antimony(III) oxide fluoride in R3, No. 146 | r2SCAN+D4 | cell volume V (hexagonal axes) 523.3 Å³ | number of formula units Z 9
KZnCoH₆ in P312, No. 149 | PBEsol | unit cell volume (Z = 1) 94.24 Å³
Yb₃AsN in Pm3̄m, No. 221 | r²SCAN | cell volume V (5 atoms) 101.9 Å³
ZrClBr₂ in Ama2, No. 40 | HSE06+D3(BJ) | conventional cell volume 450.1 Å³ | number of atoms in the cell 16 | volume per atom 28.13 Å³
niobium monoselenide in P6̄m2, No. 187 | HSE06 | volume of the unit cell 34.80 Å³ | number of atoms in the cell 2
iron diarsenide in Pnnm, No. 58 | vdW-DF-cx+U | volume of the unit cell (6 atoms) 89.58 Å³ | volume per atom 14.93 Å³
Cs₂MgI₄ in I4/mmm, No. 139 | PBEsol | volume of the conventional unit cell (14 atoms) 625.2 Å³
Zr₂Be₁₇ in R3̄m, No. 166 | r2SCAN+rVV10 | cell volume (hexagonal axes, Z = 3) 534.7 Å³
Ru₂CoAl₃ in P3̄m1, No. 164 | LDA | volume of the unit cell 73.93 Å³ | number of atoms in the cell 6
BaSi(BO₃)₂ in R3̄, No. 148 | r²SCAN | cell volume V (hexagonal axes) 330.6 Å³ | number of formula units Z 3
Ca₈AgPd₃ in P422, No. 89 | PBEsol | unit cell volume 326.4 Å³ | number of atoms in the cell 12
tin(II) sulfide in Pm3̄m, No. 221 | PET-OMAD-S (machine-learned potential) | conventional cell volume (Z = 1) 42.06 Å³
LiPd₆Cd in P4/mmm, No. 123 | r²SCAN | unit cell volume 120.7 Å³ | number of formula units Z 1 | volume per atom 15.08 Å³
CaBiI in P4/nmm | rev-vdW-DF2 | volume of the conventional unit cell 193.6 Å³ | number of formula units Z 2 | volume per atom 32.27 Å³
Nb₂WCN₂ in P3m1, No. 156 | PBE | cell volume (6 atoms) 64.77 Å³
Zr₄PbCdC₂ in P6̄m2, No. 187 | PET-MAD-S 1.6 (machine-learned potential) | unit-cell volume 148.2 Å³ | number of formula units Z 1 | volume per atom 18.53 Å³
B2 YMg in Pm-3m | revPBE+D3 | unit cell volume (Z = 1) 52.04 Å³
Zr₃SeS in Cmcm, No. 63 | HSE06 | unit cell volume (20 atoms) 414.9 Å³ | volume per atom 20.75 Å³
KCu₄Se₄ in Cmmm, No. 65 | r2SCAN+rVV10 | unit-cell volume (18 atoms) 409.1 Å³
Ba₃Mg₂Cu₂P₄ in P3̄m1, No. 164 | r²SCAN | cell volume V (Z = 1) 265.4 Å³
ThCu₂As₂ in Pnma, No. 62 | r2SCAN+rVV10 | unit cell volume 370.6 Å³ | number of formula units Z 4
HfIrBe in P6̄2m, No. 189 | PBEsol | cell volume V (Z = 3) 124.6 Å³
beta-sodium metaaluminate | HSE06 | volume of the conventional unit cell 197.6 Å³ | number of formula units Z 4
CeAg₂Ga₂ in I4/mmm, No. 139 | PET-OMat-S (machine-learned potential) | conventional cell volume (Z = 2) 209.1 Å³